Computed values

We ran r²SCAN+rVV10 on CrSBr in Pmmn and found that its vibrational entropy (50 K) is 9.6 J/(mol K), its vibrational entropy (100 K) is 28.2 J/(mol K), its vibrational entropy (200 K) is 62.7 J/(mol K), its vibrational entropy (298 K) is 88.5 J/(mol K), its vibrational entropy (600 K) is 138.0 J/(mol K) and its vibrational entropy (1000 K) is 175.5 J/(mol K). When CaCu2O4 in I41/a, No. 88 is calculated with r²SCAN, quasi-harmonic to first order, at constant pressure, with the electrons' part, if any, the heat capacity at constant pressure at 300 K by r2SCAN is 133.0 J/(mol K). We ran DFT-r2SCAN on VPd6Ga in P4/mmm, No. 123 and found that its energy above hull is 1 meV/atom, its cohesive energy is 4.41 eV/atom, its states at Fermi level is 0.60 per eV per atom, its unenhanced Sommerfeld coefficient is 11.20 mJ/(mol K²) and its density is 10.8 g/cm³. When Ca8Pd2Zn in Cm, No. 8 is calculated with DFT-r2SCAN, the energy above hull is 73 meV/atom, the cohesive energy is 2.68 eV/atom, the states at Fermi level is 0.74 per eV per atom, the unenhanced Sommerfeld coefficient is 19.1 mJ/(mol K²) and the density is 2.86 g/cm³. We ran DFT-r2SCAN on ZrCoAl4 in Pmma, No. 51 and found that its energy above hull is 110 meV/atom, its cohesive energy is 4.55 eV/atom, its states at Fermi level is 0.63 per eV per atom, its unenhanced Sommerfeld coefficient is 8.88 mJ/(mol K²) and its density is 4.55 g/cm³. When V2CSb in P63/mmc, No. 194 is calculated with PBEsol+DMFT, the electronic heat capacity coefficient γ is 13.112 mJ/(mol K²). We ran PBEsol+DMFT on Sn3MoSe2Te6 in P3m1 and found that its electronic heat capacity coefficient γ is 13.97 mJ/(mol K²). When Sr2Pd3SnGe4 in P-4m2 is calculated with DFT-r2SCAN, the energy above hull is 40 meV/atom, the cohesive energy is 4.08 eV/atom, the states at Fermi level is 0.34 per eV per atom, the unenhanced Sommerfeld coefficient is 7.9 mJ/(mol K²), the density is 7.21 g/cm³ and the formation energy with spin-orbit coupling is -0.611 eV/atom. We ran DFT-r2SCAN on Cr2Rh3Cu in P4/mmm, No. 123 and found that its cohesive energy is 4.62 eV/atom, its states at Fermi level is 0.89 per eV per atom, its unenhanced Sommerfeld coefficient is 12.54 mJ/(mol K²) and its density is 9.94 g/cm³. When Sc4ZrRh in P4/mmm, No. 123 is calculated with PBEsol+DMFT, the electronic heat capacity coefficient γ is 20.154 mJ/(mol K²). We ran PBEsol+DMFT on LaSmRh4Si4 in Cmmm, No. 65 (-1% biaxial strain in the (010) plane) and found that its electronic heat capacity coefficient γ is 13.19 mJ/(mol K²). We ran DFT-r2SCAN on Pt7Ag in Fm-3m, No. 225 and found that its energy above hull is 6 meV/atom, its cohesive energy is 5.34 eV/atom, its states at Fermi level is 1.24 per eV per atom, its unenhanced Sommerfeld coefficient is 23.36 mJ/(mol K²), its density is 19.84 g/cm³ and its formation energy with spin-orbit coupling is -0.011 eV/atom. When LaRh3Al2 in P6/mmm is calculated with DFT-r2SCAN, the energy above hull is 94 meV/atom, the cohesive energy is 5.53 eV/atom, the states at Fermi level is 0.52 per eV per atom, the unenhanced Sommerfeld coefficient is 7.32 mJ/(mol K²) and the density is 7.97 g/cm³. We ran DFT-r2SCAN on CoRh2Ga4 in R-3m, No. 166 and found that its energy above hull is 53 meV/atom, its cohesive energy is 4.32 eV/atom, its states at Fermi level is 0.47 per eV per atom, its unenhanced Sommerfeld coefficient is 7.84 mJ/(mol K²) and its density is 8.96 g/cm³. We ran DFT-r2SCAN on BaCuThS4 in P21/m, No. 11 and found that its energy above hull is 24 meV/atom, its cohesive energy is 5.17 eV/atom, its states at Fermi level is 0.10 per eV per atom, its unenhanced Sommerfeld coefficient is 1.54 mJ/(mol K²), its density is 5.65 g/cm³ and its formation energy with spin-orbit coupling is -1.787 eV/atom. When SrNi2Al9 in P6/mmm is calculated with DFT-r2SCAN, the vibrational entropy (50 K) is 20 J/(mol K), the vibrational entropy (100 K) is 84 J/(mol K), the vibrational entropy (200 K) is 217 J/(mol K), the vibrational entropy (298 K) is 318 J/(mol K), the vibrational entropy (600 K) is 515 J/(mol K) and the vibrational entropy (1000 K) is 665 J/(mol K).